{"compound": "BPt₂", "space_group": "P3̄m1, No. 164", "method": "r2SCAN+D4", "cell volume (3 atoms) [Å³]": 39.15, "volume per atom [Å³]": 13.05}